DFT results

formula & space group & functional & remark & result \\
\hline
Ba$_{2}$CrWO$_{6}$ & I4/mmm & r2SCAN+U & the magnetic order is undecided & magnetic moment 0.00 μB per formula unit \\
InAsSe & C2/m & r2SCAN+rVV10 & - & magnetic moment per formula unit 0.00 μB \\